Simulation summary

Compound & Symmetry & Theory & Real part of the dielectric function at 633 nm & Optical dielectric constant (imaginary part, 633 nm) \\
\hline
YPd$_3$Si (yttrium palladium silicide) & P4mm, No. 99 & r²SCAN & -6.5 & 14 \\
Y$_6$C$_3$OS$_2$ & C2/m, No. 12 & r²SCAN & 7.6 & 7.2 \\
Mg2PdZn & Cmcm & r²SCAN & -15 & 15 \\
Mg$_5$Pd$_6$Zn intermetallic & Immm, No. 71 & r²SCAN & -8.8 & 7.9 \\